r2SCAN meta-GGA predicts that intermetallic MgGa3 in I4/mmm, No. 139 has an energy above the convex hull of 90 meV/atom, an energy of cohesion of 2.59 eV per atom, a DOS at EF of 0.33 per eV per atom, a bare linear specific-heat coefficient γb of 3.08 mJ/(mol K²) and a theoretical density of 5.43 g cm⁻³.
r2SCAN meta-GGA predicts that BaCaCuGeSi2 in Fmmm, No. 69 has an energy above the convex hull of 52 meV/atom, an energy of cohesion of 4.05 eV per atom, a DOS at EF of 0.16 per eV per atom, a bare linear specific-heat coefficient γb of 2.28 mJ/(mol K²) and a theoretical density of 4.38 g cm⁻³.
r2SCAN meta-GGA gives Ca2Ni4ZnAs3 (calcium nickel zinc arsenide) in P-4m2, No. 115 an energy above the convex hull of 30 meV/atom, an energy of cohesion of 3.96 eV per atom, a DOS at EF of 0.56 per eV per atom, a bare linear specific-heat coefficient γb of 13.2 mJ/(mol K²) and a theoretical density of 6.33 g cm⁻³.
r2SCAN meta-GGA gives Ta5Fe4P4 (tantalum iron phosphide) in I4/m, No. 87 an energy above the convex hull of 29 meV/atom, an energy of cohesion of 6.21 eV per atom, a DOS at EF of 0.48 per eV per atom, a bare linear specific-heat coefficient γb of 14.7 mJ/(mol K²), a theoretical density of 11.92 g cm⁻³ and a ΔEf with SOC of -0.671 eV per atom.